DFT results

a search for surface states (r2SCAN) run on zircon-type ScAsO4 [I41/amd] finished: calculated energy depth to which empty surface states extend into the bandgap = 0.08 eV, calculated extent of occupied surface states into the band gap = 0.36 eV, calculated total extent of surface states into the band gap = 0.44 eV